| Compound | Space group | Theory | Result |
|---|---|---|---|
| Hf3Ta2AlC2 | Cm | PBEsol | unit-cell volume (Z = 2) 252.8 Å³; volume per atom 15.80 Å³ |
| HfNbGe | I4/mmm | r2SCAN | volume of the unit cell (12 atoms) 218.8 Å³ |
| Mg₅Rh₆Cu | Immm, orthorhombic | PET-MAD-S 1.6 (machine-learned potential) | cell volume V 344.0 Å³; number of formula units Z 2; volume per atom 14.33 Å³ |
| BaAu₅ | P6/mmm, hexagonal | vdW-DF2 | cell volume V 154.0 Å³; number of atoms in the cell 6 |
| tetragonal perovskite SrHfO₃ | - | SevenNet-0 (machine-learned potential) | unit cell volume 278.5 Å³; number of formula units Z 4 |
| Cd₂SeS | Pna2₁, orthorhombic | r2SCAN+rVV10 | unit cell volume 426.6 Å³; number of formula units Z 4; volume per atom 26.66 Å³ |
| scheelite-type HfGeO₄ | - | r2SCAN | volume of the unit cell 246.1 Å³; number of atoms in the cell 24; volume per atom 10.26 Å³ |
| D019 MoCo₃ | - | r2SCAN | unit cell volume (Z = 2) 90.73 Å³; volume per atom 11.34 Å³ |